{"compound": "monoclinic Pt₇AsS₁₃", "space_group": "P2/m", "method": "DFT (r2SCAN)", "unit cell volume [Å³]": 853.4, "number of formula units Z": 2}
{"compound": "B4 MgSe", "method": "PET-OMat-S (machine-learned potential)", "unit cell volume (4 atoms) [Å³]": 107.8, "volume per atom [Å³]": 26.95}